Ra2Cu3O4Cl2 (I4/mmm); r²SCAN+U; valence band edge splitting ΔEv between spin channels 0.96 eV; conduction band edge splitting ΔEc between spin channels 0.02 eV
Ni2CoTi3(PO4)6 (P1); r²SCAN+U; valence band edge splitting ΔEv between spin channels 0.82 eV; conduction band edge splitting ΔEc between spin channels 0.00 eV
RbMgMoCl6 (P312); r²SCAN+U+rVV10; valence band edge splitting ΔEv between spin channels 1.01 eV; conduction band edge splitting ΔEc between spin channels 0.37 eV
CsNp(PO4)2 (P-3); r²SCAN+U; valence band edge splitting ΔEv between spin channels 0.25 eV; conduction band edge splitting ΔEc between spin channels 0.72 eV
AgFe2Cl6 (C2); r²SCAN+U+rVV10; valence band edge splitting ΔEv between spin channels 0.02 eV; conduction band edge splitting ΔEc between spin channels 1.78 eV
MnWO3 (R-3); r²SCAN+U; valence band edge splitting ΔEv between spin channels 0.97 eV; conduction band edge splitting ΔEc between spin channels 0.92 eV
K2MnV4O12 (P21/c); r²SCAN+U; valence band edge splitting ΔEv between spin channels 1.62 eV; conduction band edge splitting ΔEc between spin channels 0.13 eV
CoGe2F6 (C2/c); r²SCAN+U; valence band edge splitting ΔEv between spin channels 0.02 eV; conduction band edge splitting ΔEc between spin channels 0.73 eV
Tl3CuBr9 (Cc); r²SCAN+U+rVV10; valence band edge splitting ΔEv between spin channels 0.03 eV; conduction band edge splitting ΔEc between spin channels 0.64 eV
K2UPu2S6 (C2/m); r²SCAN+rVV10; valence band edge splitting ΔEv between spin channels 1.95 eV; conduction band edge splitting ΔEc between spin channels 1.06 eV
CoRhF6 (C2); r²SCAN+U; valence band edge splitting ΔEv between spin channels 0.25 eV; conduction band edge splitting ΔEc between spin channels 2.10 eV
Cs2Mn(SO4)2·6H2O (P2_1/c); r²SCAN+U; valence band edge splitting ΔEv between spin channels 1.28 eV; conduction band edge splitting ΔEc between spin channels 0.14 eV